1. InAgTi (100) (C2/m), 14.3 Å film: PBEsol+DMFT electronic heat capacity coefficient γ 14.304 mJ/(mol K²)